Simulation summary

With r2SCAN+rVV10, we obtain for RbGaC₉Te₂ (P2₁/c) a volume of the unit cell (Z = 4) of 985.4 Å³. Calculations on InGaAl₂N₄ (Amm2) with PBEsol yield a volume of the unit cell (16 atoms) of 190.0 Å³. With r2SCAN, we obtain for calcite-type FeBO3 (R-3c) a volume of the unit cell (hexagonal axes, Z = 6) of 268.2 Å³. With r2SCAN, we obtain for Ta₄Sn₂C₃ (P3̄m1) a volume of the unit cell (9 atoms) of 143.1 Å³. With r2SCAN+rVV10, we obtain for Mg(OH)2·H2O (C2) a volume of the unit cell of 123.5 Å³ and a number of atoms in the cell of 16. With HSE06, we obtain for W₂TiSi₂C₅ (P3m1) a volume of the unit cell (10 atoms) of 118.0 Å³ and a volume per atom of 11.80 Å³. With r2SCAN, we obtain for MgAg₁₄Au (Amm2) a volume of the unit cell of 554.6 Å³ and a number of atoms in the cell of 32. Calculations on Zn2SiGeN4 (Pc) with PBEsol yield a volume of the unit cell of 172.6 Å³, a number of formula units Z of 2 and a volume per atom of 10.79 Å³. Calculations on CaY₂S₃ (P3̄m1) with r2SCAN yield a volume of the unit cell of 130.0 Å³ and a number of formula units Z of 1. With PBEsol, we obtain for MgScPd₅Pt (I2₁2₁2₁) a volume of the unit cell (32 atoms) of 483.9 Å³ and a volume per atom of 15.12 Å³. With r2SCAN+rVV10, we obtain for Cu3(TeO3)2Cl2 (C2/m) a volume of the unit cell (26 atoms) of 428.5 Å³. Calculations on Hf2Zr3CN4 (I4mm) with PBE yield a volume of the unit cell of 242.7 Å³, a number of formula units Z of 2 and a volume per atom of 12.13 Å³.